Simulation summary

formula; symmetry; method; result
trigonal In₂ZnNi₂; P3̄m1, no. 164; DFT (r2SCAN); "N_3d(E_F) of Ni in states/(eV·Ni atom) 0.46; N_3d(E_F) of Zn in states/(eV·Zn atom) 0.012; N_5s(E_F) of In in states/(eV·In atom) 0.048; N_5p(E_F) of In in states/(eV·In atom) 0.30"
tetragonal AuCu₄; I4/m, no. 87; DFT (r2SCAN); "N_3d(E_F) of Cu in states/(eV·Cu atom) 0.097; N_5d(E_F) of Au in states/(eV·Au atom) 0.079"
TbPd2Ge; Pnma; DFT (r2SCAN); "N_5d(E_F) of Tb in states/(eV·Tb atom) 0.43; N_4d(E_F) of Pd in states/(eV·Pd atom) 0.16; N_4s(E_F) of Ge in states/(eV·Ge atom) 0.017; N_4p(E_F) of Ge in states/(eV·Ge atom) 0.35"
hexagonal Nb₂CSe; P6₃/mmc, no. 194; DFT (r2SCAN); "N_4d(E_F) of Nb in states/(eV·Nb atom) 0.74; N_2p(E_F) of C in states/(eV·C atom) 0.078; N_4p(E_F) of Se in states/(eV·Se atom) 0.12"
orthorhombic ordered YGe₀.₅Si₀.₅; Pmc2₁, no. 26; DFT (r2SCAN); "N_4d(E_F) of Y in states/(eV·Y atom) 0.64; N_4s(E_F) of Ge in states/(eV·Ge atom) 0.011; N_4p(E_F) of Ge in states/(eV·Ge atom) 0.15; N_3p(E_F) of Si in states/(eV·Si atom) 0.15"
Y2Zn7In; P-4m2; DFT (r2SCAN); "N_4d(E_F) of Y in states/(eV·Y atom) 1.25; N_3d(E_F) of Zn in states/(eV·Zn atom) 0.012; N_5s(E_F) of In in states/(eV·In atom) 0.026; N_5p(E_F) of In in states/(eV·In atom) 0.37"
Co4In; I4/m; DFT (r2SCAN); "N_3d(E_F) of Co in states/(eV·Co atom) 0.75; N_5s(E_F) of In in states/(eV·In atom) 0.053; N_5p(E_F) of In in states/(eV·In atom) 0.24"
FeCu6Zn12; R-3; DFT (r2SCAN); "N_3d(E_F) of Fe in states/(eV·Fe atom) 1.18; N_3d(E_F) of Cu in states/(eV·Cu atom) 0.072; N_3d(E_F) of Zn in states/(eV·Zn atom) 0.006"
rhombohedral Ce₃PbNa₄S₈; R3̄m, no. 166; DFT (r2SCAN); "N_6s(E_F) of Pb in states/(eV·Pb atom) 0.001; N_6p(E_F) of Pb in states/(eV·Pb atom) 0.003; N_5d(E_F) of Ce in states/(eV·Ce atom) 0.007; N_4f(E_F) of Ce in states/(eV·Ce atom) 4.94; N_3p(E_F) of S in states/(eV·S atom) 0.004"
cubic AlAgSc₂; Fm3̄m, no. 225; DFT (r2SCAN); "N_3d(E_F) of Sc in states/(eV·Sc atom) 0.89; N_4d(E_F) of Ag in states/(eV·Ag atom) 0.090; N_3p(E_F) of Al in states/(eV·Al atom) 0.19"
tetragonal Pd₅MgSi; P4/mmm, no. 123; DFT (r2SCAN); "N_4d(E_F) of Pd in states/(eV·Pd atom) 0.19; N_3p(E_F) of Si in states/(eV·Si atom) 0.37"
CoNi2Pt6; P-1; DFT (r2SCAN); "N_3d(E_F) of Co in states/(eV·Co atom) 0.89; N_3d(E_F) of Ni in states/(eV·Ni atom) 1.19; N_5d(E_F) of Pt in states/(eV·Pt atom) 0.73"